DFT results

Q: What does r2SCAN+rVV10 give for RbBr3 (R-3m)?
A: The static k value is 8.

Q: What does r2SCAN+rVV10 give for YScBrCl2 (C2/m)?
A: The static k value is 9.

Q: What does PBEsol give for KBaZrNbO6 (F-43m) (-0.8% biaxial strain in the (001) plane)?
A: The static k value is 133.

Task: estimate the PBEsol result for YTaS4 (P2/c) (remark: doubtful).
Answer: static k value 22

Measurements on unstrained ZnO (P63mc) find a static permittivity of 8.75.
Q: What does PBEsol give for BCT-ZnO (+3% (001) biaxial strain, out-of-plane dimension fixed) (remark: doubtful)?
A: The static k value is 11.

Task: estimate the PBE result for Sr2MgWO6 (I4/m).
Answer: static k value 23

Q: What does r2SCAN+rVV10 give for TaB2PO8 (R3)?
A: The static k value is 4.

Task: estimate the r2SCAN result for LiTi2N3 (Immm).
Answer: static k value 159

In the lab, NaBr (NaCl structure, Fm-3m) shows a static permittivity of 5.99.
Q: What does PBE give for B2 NaBr?
A: The static k value is 29.

Q: What does PBEsol give for ordered Sn0.25Si0.75C (P3m1) (+3% (0001) biaxial strain, out-of-plane dimension fixed)?
A: The static k value is 12.

When MgTe (P63mc) is measured, the static permittivity is 6.1 (β, wurtzite).
Task: estimate the PBEsol result for wurtzite MgTe (wurtzite starting geometry).
Answer: static k value 8

Q: What does r2SCAN+rVV10 give for MgMoTeO6 (P21212)?
A: The static k value is 14.